r2SCAN + SOC predicts that electrons in As2 Ca1 Sr1 Zn1 (space group Cmc2_1, #36) (remark: The undoped crystal's own electrons and holes change the coefficient by 10 μV/K or more up to 10¹⁸ per cm³ at 900 K, and the second set's often at heavier doping and lower temperature too. Those values hang on the gap, and on giving electrons and holes the same relaxation time. r2SCAN usually makes a gap too narrow. HSE06 gives these bands a gap of 1.24 eV) has a highest power factor over relaxation time (with a coefficient of at least 100 microvolt per K, 300 K) of 4.3 ×10¹⁰ W/(m K² s) and a highest power factor over relaxation time (with a coefficient of at least 100 microvolt per K, 900 K) of 22 ×10¹⁰ W/(m K² s). HSE06 + SOC gives holes in Ag1 Al5 Se8 (space group P-42m, #111) a highest power factor over relaxation time (300 K) of 18 ×10¹⁰ W/(m K² s), a highest power factor over relaxation time (600 K) of 36 ×10¹⁰ W/(m K² s) and a highest power factor over relaxation time (900 K) of 52 ×10¹⁰ W/(m K² s). r²SCAN predicts that Al26 Li1 Ti13 (space group Pmmm, #47) has a net magnetic moment of 0.03 μB/atom. LDA predicts that Cr3Ga (space group Fm-3m) has a density of states within about 0.2 eV of the Fermi level of 0.423 states/eV per atom, a mean Fermi velocity of 2.450 10⁵ m/s, a spin polarisation near the Fermi level of -20.22 % and a largest spin moment on one atom of 2.193 μB. r²SCAN gives C6 Cs2 Fe1 K1 N6 (space group P2_1/c, #14) an electrons per atom (filled shells, C 2p) of 2.5, a band centre from the valence band top (filled shells, C 2p) of -3.38 eV, an electrons per atom (filled shells, N 2p) of 3.7 and a band centre from the valence band top (filled shells, N 2p) of -2.71 eV. r²SCAN gives Ca1 Co2 O4 (space group P-6, #174) (ISPIN = 1) a volume of 9.4 Å³/atom. r2SCAN+rVV10 predicts that LaBi5O9 (space group Cm) has a density of 8.89 g/cm³, an energy above competing phases of 73 meV/atom and a cohesive energy of 4.54 eV/atom. r²SCAN predicts that Li1 N3 Zr2 (space group Immm, #71) has a mean electron effective mass of 0.39 m_e.